First-principles data

r²SCAN+rVV10 predicts that orthorhombic Sc7PbB12Bi in Pmm2, No. 25 has a total magnetic moment of 0.00 μB/formula unit. DFT-r2SCAN gives trigonal Fe3Al2Sn in P-3m1, No. 164 (remark: another spin order may be lower) a net moment of 5.99 μB per formula unit. DFT-r2SCAN predicts that HfSi2 in Fddd has a magnetic moment of 0.00 μB per formula unit. DFT-PBEsol predicts that tetragonal CrFeNiCu in P4mm, No. 99 (remark: another spin order may be lower) has a net magnetic moment of 2.44 μB per formula unit. SCAN gives Pb2RuTiO6 in I4/m (remark: another spin order may be lower) a magnetic moment of 2.0 μB/formula unit. DFT-r2SCAN gives CoRhGe2 in P21/m a total spin moment per formula unit of 0.00 μB. r²SCAN+U gives orthorhombic CuTi11O24 in C222, No. 21 (remark: the magnetic order is undecided) a total spin moment of 1.00 μB per formula unit. DFT-PBE gives orthorhombic ZrMn6Ga6 in Immm, No. 71 (remark: another spin order may be lower) a net magnetic moment per formula unit of 8.91 μB. DFT-PBE predicts that triclinic Er2CuGe4O12 in P-1, No. 2 (remark: 4f moments left out) has a magnetic moment of 0.00 μB/formula unit. r²SCAN+rVV10 predicts that Ba6(S3)(SH)2SF6 in P1 has a net moment of 0.00 μB per formula unit. PBEsol+U+SOC predicts that cubic MgErCu2 in Fm-3m, No. 225 (remark: not the ground state) has a net magnetic moment of 3.10 μB per formula unit. DFT-PBE gives rhombohedral Ni3Fe in R-3m, No. 166 a total spin moment per formula unit of 4.33 μB. DFT-r2SCAN gives Sr3AlHO4 in I4/mcm a total magnetic moment of 0.00 μB per formula unit. DFT-HSE06 predicts that rhombohedral Nb4CrCN4 in R3m, No. 160 (remark: another spin order may be lower) has a total magnetic moment of 2.01 μB per formula unit. WC gives tetragonal Ta2MoFe in P4/mmm, No. 123 (remark: other calculations of this phase find no net moment) a magnetic moment of 0.51 μB/formula unit. DFT-PBEsol predicts that orthorhombic Cu3Mn in Pmmm, No. 47 (remark: not the ground state) has a total spin moment per formula unit of 3.62 μB. r²SCAN+U gives monoclinic NiMnF4 in C2/m, No. 12 (remark: the magnetic order is undecided) a total spin moment of 3.0 μB/formula unit. r²SCAN+rVV10 predicts that CrSbSe3 in P21/m has a net magnetic moment per formula unit of 3.0 μB. DFT-r2SCAN gives monoclinic Na4AlTiSi2O8(PO4) in Cc, No. 9 a net magnetic moment of 0.00 μB per formula unit. DFT-r2SCAN predicts that rhombohedral Co7Pt6 in R-3m, No. 166 has a net moment of 16.13 μB per formula unit. DFT (LDA) gives tetragonal Y3Co2Ga in P4/mmm, No. 123 (remark: doubtful; other calculations of this phase find no net moment) a magnetic moment of 0.72 μB per formula unit. DFT-r2SCAN predicts that tetragonal SrThNi4Ge2As2 in P4/mmm, No. 123 has a net moment of 0.00 μB/formula unit. DFT-HSE06 gives Al2Te3 in Cc a magnetic moment of 0.00 μB/formula unit. DFT-r2SCAN gives tetragonal BaCrRuH6 in I4_1md, No. 109 a magnetic moment per formula unit of 4.00 μB. HSE06+D3 gives orthorhombic InO(OH) (indium oxide hydroxide) in Pmn2_1, No. 31 a total spin moment of 0.00 μB/formula unit. DFT-PBEsol gives orthorhombic Ni9FeSn2 in Immm, No. 71 (remark: another spin order may be lower) a magnetic moment of 4.45 μB/formula unit. DFT-r2SCAN predicts that orthorhombic CuNiRhS4 in Imma, No. 74 has a net magnetic moment of 0.00 μB per formula unit. LAK predicts that cubic CoNi3Cu8 in Pm-3m, No. 221 (remark: another spin order may be lower) has a net magnetic moment of 2.10 μB/formula unit. DFT-r2SCAN gives tetragonal LiBaSn3 in I4mm, No. 107 a net magnetic moment per formula unit of 0.00 μB. DFT-PBE gives rhombohedral AgPbTe2 in R-3m, No. 166 a total spin moment of 0.00 μB/formula unit. r²SCAN+rVV10 predicts that tetragonal UAsTe in I4/mmm, No. 139 (remark: the magnetic order is undecided) has a magnetic moment per formula unit of 0.00 μB. PBE+U gives tetragonal IrCr2O6 in P4_2/mnm, No. 136 a total magnetic moment of 5.11 μB per formula unit.